DFT results

Task: estimate the r2SCAN meta-GGA result for Sc$_5$Si$_6$ (space group Cmmm).
Answer: real part of the relative permittivity at 633 nm 3.2 and optical dielectric constant (imaginary part, 633 nm) 21

Task: estimate the r2SCAN meta-GGA result for Ta6NbW5 (space group Immm).
Answer: real part of the relative permittivity at 633 nm -2.9 and optical dielectric constant (imaginary part, 633 nm) 15

Task: estimate the r2SCAN meta-GGA result for AlZn$_2$MgBa (space group I$\bar{4}$m2).
Answer: real part of the relative permittivity at 633 nm -1.3 and optical dielectric constant (imaginary part, 633 nm) 22

Q: What does r2SCAN meta-GGA give for InCuPdMg (space group F$\bar{4}$3m)?
A: The real part of the relative permittivity at 633 nm is -6.6 and the optical dielectric constant (imaginary part, 633 nm) is 2.3.